Si2CN4 (100)/PbSe (110) junction | r²SCAN+rVV10 with HSE06 band edges | valence band step from PbSe to Si2CN4: -2.02 eV
AlGa3N4 (010) [wurtzite (11-20)]/MoSe2 (0001) junction | r²SCAN+rVV10 with HSE06 band edges | valence band step from MoSe2 to AlGa3N4: -0.956 eV | conduction band step from MoSe2 to AlGa3N4: 1.38 eV
F-43m AlSb(110) on I-42d CuInTe2(110) | r²SCAN+rVV10 with HSE06 band edges | valence band step from CuInTe2 to AlSb: -0.0565 eV | conduction band step from CuInTe2 to AlSb: 0.666 eV
Ibam SiSe2(110) on Pnma SrHfO3(010) | r²SCAN+rVV10 with HSE06 band edges | valence band step from SrHfO3 to SiSe2: 0.33 eV | conduction band step from SrHfO3 to SiSe2: -2.76 eV
CuAlTe2 (001)/AgIn5Se8 (001) junction | r²SCAN+rVV10 with HSE06 band edges | valence band step from AgIn5Se8 to CuAlTe2: -0.37 eV | conduction band step from AgIn5Se8 to CuAlTe2: 0.56 eV
Pnnm RuAs2(010) on R-3c Al2O3(11-23), fit 2 | r²SCAN+rVV10 with HSE06 band edges | valence band step from Al2O3 to RuAs2: 2.29 eV | conduction band step from Al2O3 to RuAs2: -4.91 eV
TiO2 (100) (P4_2/mnm)/SrZrN2 (10-14) junction | r²SCAN+rVV10 with HSE06 band edges | valence band step from SrZrN2 to TiO2: -2.76 eV | conduction band step from SrZrN2 to TiO2: -0.533 eV
Li3Sb (111)/PbBr2 (001) junction | r²SCAN+rVV10 with HSE06 band edges | valence band step from PbBr2 to Li3Sb: 3.30 eV | conduction band step from PbBr2 to Li3Sb: 0.815 eV
Fd-3m Si(110) on Cc Cu2SnS3(010) | r²SCAN+rVV10 with HSE06 band edges | valence band step from Cu2SnS3 to Si: -0.0741 eV | conduction band step from Cu2SnS3 to Si: 0.439 eV
CsAu (110)/InP (110) junction | r²SCAN+rVV10 with HSE06 band edges | valence band step from InP to CsAu: -0.0330 eV | conduction band step from InP to CsAu: -0.345 eV
InGaO3 (11-20)/rhombohedral CuAlO2 (01-12) junction | r²SCAN+rVV10 with HSE06 band edges | valence band step from CuAlO2 to InGaO3: -2.14 eV | conduction band step from CuAlO2 to InGaO3: -2.34 eV
ZnGa2Se4 (100)/AlInP2 (001) [zincblende (100)] junction | r²SCAN+rVV10 with HSE06 band edges | valence band step from AlInP2 to ZnGa2Se4: -0.23 eV | conduction band step from AlInP2 to ZnGa2Se4: 0.01 eV
cubic CdSe (100)/orthorhombic BaTiO3 (100) junction | r²SCAN+rVV10 with HSE06 band edges | valence band step from BaTiO3 to CdSe: 2.34 eV | conduction band step from BaTiO3 to CdSe: 0.22 eV
YOF (01-12)/Si (111) junction, fit 2 | r²SCAN+rVV10 with HSE06 band edges | valence band step from Si to YOF: -3.42 eV | conduction band step from Si to YOF: 2.12 eV
Sr2B2O5 (001)/Si (110) junction | r²SCAN+rVV10 with HSE06 band edges | valence band step from Si to Sr2B2O5: -4.93 eV | conduction band step from Si to Sr2B2O5: 0.119 eV
Ca4Bi2O (001)/Ca2Ge (100) junction | r²SCAN+rVV10 with HSE06 band edges | valence band step from Ca2Ge to Ca4Bi2O: 0.53 eV | conduction band step from Ca2Ge to Ca4Bi2O: 0.76 eV
P4/nmm LaSF(001) on P42/mnm GeO2(100) | r²SCAN+rVV10 with HSE06 band edges | valence band step from GeO2 to LaSF: 2.48 eV | conduction band step from GeO2 to LaSF: 1.09 eV
CaSe (100)/TiO2 (100) (P4_2/mnm) junction | r²SCAN+rVV10 with HSE06 band edges | valence band step from TiO2 to CaSe: 2.87 eV | conduction band step from TiO2 to CaSe: 2.35 eV
I4mm Pb2ZrTiO6(110) [perovskite (100)] on Pa-3 PtP2(100) | r²SCAN+rVV10 with HSE06 band edges | valence band step from PtP2 to Pb2ZrTiO6: -1.90 eV
F-43m AlP(100) on Cmc21 SrBi2Ta2O9(100) | r²SCAN+rVV10 with HSE06 band edges | valence band step from SrBi2Ta2O9 to AlP: 2.08 eV | conduction band step from SrBi2Ta2O9 to AlP: 0.61 eV
hexagonal CdSe (10-10)/AgInSe2 (101) junction | r²SCAN+rVV10 with HSE06 band edges | valence band step from AgInSe2 to CdSe: -0.34 eV | conduction band step from AgInSe2 to CdSe: 0.23 eV
Pmc21 AlInN2(010) [wurtzite (10-10)] on Pmn21 Cu2HgSiSe4(110) | r²SCAN+rVV10 with HSE06 band edges | valence band step from Cu2HgSiSe4 to AlInN2: -0.57 eV | conduction band step from Cu2HgSiSe4 to AlInN2: 0.90 eV
F-43m AlP(110) on F-43m SiGe(110), fit 2 | r²SCAN+rVV10 (remark: this method missed its lab check) | valence band step from SiGe to AlP: -1.40 eV | conduction band step from SiGe to AlP: -0.21 eV
InVO4 (011)/SmSI (0001) junction | r²SCAN+rVV10 with HSE06 band edges (remark: 4f levels left out) | valence band step from SmSI to InVO4: -2.07 eV | conduction band step from SmSI to InVO4: -0.60 eV